DFT results

- orthorhombic RbYBeTe3 (space group Cmcm, #63): r2SCAN+rVV10 EFG V_zz (Be) -0.26 ×10²¹ V/m², quadrupole asymmetry parameter for beryllium 0.73, absolute value of the nuclear quadrupole coupling constant of beryllium 0.337 MHz, highest-frequency Be NQR line 0.183 MHz
- triclinic BaSn2VF8 (space group P-1, #2): r2SCAN+U EFG V_zz (V) -2.13 ×10²¹ V/m², quadrupole asymmetry parameter for vanadium 0.11, absolute value of the nuclear quadrupole coupling constant of vanadium 2.67 MHz, highest-frequency V NQR line 0.572 MHz
- rhombohedral SrRhInSn (space group R3m, #160): r2SCAN EFG V_zz (Sr) -5.47 ×10²¹ V/m², quadrupole asymmetry parameter for strontium 0.00, absolute value of the nuclear quadrupole coupling constant of strontium 40.4 MHz, highest-frequency Sr NQR line 6.73 MHz, EFG V_zz (Rh) 6.85 ×10²¹ V/m², quadrupole asymmetry parameter for rhodium 0.00
- triclinic Na3MgHP2O8 (space group P-1, #2): r2SCAN EFG V_zz (Mg) -0.85 ×10²¹ V/m², quadrupole asymmetry parameter for magnesium 0.29, absolute value of the nuclear quadrupole coupling constant of magnesium 4.11 MHz, highest-frequency Mg NQR line 1.21 MHz, EFG V_zz (H) -0.34 ×10²¹ V/m², quadrupole asymmetry parameter for hydrogen 0.94
- Ca2BiFeO6 (space group C2/m): r2SCAN+U EFG V_zz (Ca) -2.75 ×10²¹ V/m², quadrupole asymmetry parameter for calcium 0.52, absolute value of the nuclear quadrupole coupling constant of calcium 2.71 MHz, highest-frequency Ca NQR line 0.565 MHz, EFG V_zz (Bi) -4.24 ×10²¹ V/m², quadrupole asymmetry parameter for bismuth 0.80
- orthorhombic ScInO3 (space group Pnma, #62): r2SCAN EFG V_zz (Sc) -6.11 ×10²¹ V/m², quadrupole asymmetry parameter for scandium 0.59, absolute value of the nuclear quadrupole coupling constant of scandium 32.5 MHz, highest-frequency Sc NQR line 6.70 MHz, EFG V_zz (In) 12.8 ×10²¹ V/m², quadrupole asymmetry parameter for indium 0.36
- PuZnPO (space group R-3m): r2SCAN EFG V_zz (O) -0.82 ×10²¹ V/m², quadrupole asymmetry parameter for oxygen 0.66, absolute value of the nuclear quadrupole coupling constant of oxygen 0.510 MHz, highest-frequency O NQR line 0.143 MHz
- triclinic C10H10Cl10Cu3N2 (space group P-1, #2): r2SCAN+rVV10 EFG V_zz (N) 1.94 ×10²¹ V/m², quadrupole asymmetry parameter for nitrogen 0.18, absolute value of the nuclear quadrupole coupling constant of nitrogen 0.959 MHz, highest-frequency N NQR line 0.763 MHz
- monoclinic SnV2Cl6 (space group C2/m, #12): r2SCAN+U+rVV10 EFG V_zz (Sn) 5.27 ×10²¹ V/m², quadrupole asymmetry parameter for tin 0.82, EFG V_zz (V) 0.73 ×10²¹ V/m², quadrupole asymmetry parameter for vanadium 0.84, absolute value of the nuclear quadrupole coupling constant of vanadium 0.919 MHz, highest-frequency V NQR line 0.182 MHz
- rhombohedral Sr2Au17 (space group R-3m, #166): r2SCAN EFG V_zz (Sr) 2.19 ×10²¹ V/m², quadrupole asymmetry parameter for strontium 0.00, absolute value of the nuclear quadrupole coupling constant of strontium 16.2 MHz, highest-frequency Sr NQR line 2.70 MHz
- ScIrGa3 (space group Pm-3m): r2SCAN EFG V_zz (Sc) 3.44 ×10²¹ V/m², quadrupole asymmetry parameter for scandium 0.00, absolute value of the nuclear quadrupole coupling constant of scandium 18.3 MHz, highest-frequency Sc NQR line 3.92 MHz
- orthorhombic RbAgIBr6 (space group Imm2, #44): r2SCAN+rVV10 EFG V_zz (I) -151 ×10²¹ V/m², quadrupole asymmetry parameter for iodine 0.03, absolute value of the nuclear quadrupole coupling constant of iodine 2514 MHz, highest-frequency I NQR line 754 MHz
- MnPtCu4 (space group C2/m): r2SCAN EFG V_zz (Mn) -3.17 ×10²¹ V/m², quadrupole asymmetry parameter for manganese 0.04, absolute value of the nuclear quadrupole coupling constant of manganese 25.3 MHz, highest-frequency Mn NQR line 7.59 MHz
- trigonal Y3Rh2Cu (space group P-3m1, #164): r2SCAN EFG V_zz (Cu) -0.04 ×10²¹ V/m²
- monoclinic RuPSe (space group P2_1/c, #14): r2SCAN EFG V_zz (Ru) -8.82 ×10²¹ V/m², quadrupole asymmetry parameter for ruthenium 0.23, absolute value of the nuclear quadrupole coupling constant of ruthenium 98.1 MHz, highest-frequency Ru NQR line 29.1 MHz, EFG V_zz (P) 10.8 ×10²¹ V/m², quadrupole asymmetry parameter for phosphorus 0.14
- monoclinic BaYAgTe3 (space group C2/m, #12): r2SCAN+rVV10 EFG V_zz (Ag) -2.60 ×10²¹ V/m², quadrupole asymmetry parameter for silver 0.94, EFG V_zz (Ba) 4.10 ×10²¹ V/m², quadrupole asymmetry parameter for barium 0.66, absolute value of the nuclear quadrupole coupling constant of barium 23.4 MHz, highest-frequency Ba NQR line 12.5 MHz
- orthorhombic BaPt2In5 (space group Immm, #71): r2SCAN EFG V_zz (Ba) 10.5 ×10²¹ V/m², quadrupole asymmetry parameter for barium 0.31, absolute value of the nuclear quadrupole coupling constant of barium 60.0 MHz, highest-frequency Ba NQR line 30.5 MHz
- Ca2Fe2As2N (space group C2/m): r2SCAN EFG V_zz (Ca) -1.06 ×10²¹ V/m², quadrupole asymmetry parameter for calcium 0.37, absolute value of the nuclear quadrupole coupling constant of calcium 1.05 MHz, highest-frequency Ca NQR line 0.221 MHz, EFG V_zz (Fe) -3.62 ×10²¹ V/m², quadrupole asymmetry parameter for iron 0.90
- orthorhombic La2Mg4NiRu (space group Amm2, #38): r2SCAN EFG V_zz (Ni) -4.52 ×10²¹ V/m², quadrupole asymmetry parameter for nickel 0.84, absolute value of the nuclear quadrupole coupling constant of nickel 17.7 MHz, highest-frequency Ni NQR line 9.85 MHz, EFG V_zz (Ru) -13.4 ×10²¹ V/m², quadrupole asymmetry parameter for ruthenium 0.18
- triclinic C18H16CuNa2O16 (space group P-1, #2): r2SCAN+rVV10 EFG V_zz (Na) 0.54 ×10²¹ V/m², quadrupole asymmetry parameter for sodium 0.84, absolute value of the nuclear quadrupole coupling constant of sodium 1.35 MHz, highest-frequency Na NQR line 0.748 MHz, EFG V_zz (Cu) -5.81 ×10²¹ V/m², quadrupole asymmetry parameter for copper 0.04
- tetragonal Zr4VZn3 (space group P4/mmm, #123): r2SCAN EFG V_zz (V) 2.37 ×10²¹ V/m², quadrupole asymmetry parameter for vanadium 0.00, absolute value of the nuclear quadrupole coupling constant of vanadium 2.98 MHz, highest-frequency V NQR line 0.638 MHz
- AgMg5O6 (space group C2/m): r2SCAN EFG V_zz (Ag) -12.6 ×10²¹ V/m², quadrupole asymmetry parameter for silver 0.19
- tetragonal RbTl2CuBr5 (space group I4cm, #108): r2SCAN+U+rVV10 EFG V_zz (Cu) -12.1 ×10²¹ V/m², quadrupole asymmetry parameter for copper 0.25, absolute value of the nuclear quadrupole coupling constant of copper 64.3 MHz, highest-frequency Cu NQR line 32.5 MHz
- CaAtBr (space group C2/m): r2SCAN+rVV10 EFG V_zz (Br) -3.18 ×10²¹ V/m², quadrupole asymmetry parameter for bromine 0.57, absolute value of the nuclear quadrupole coupling constant of bromine 23.7 MHz, highest-frequency Br NQR line 12.5 MHz